According to PBE+U, calcite-type FeCO3 (remark: in its own antiferromagnetic order) has a magnetic moment of 0.00 μB/formula unit.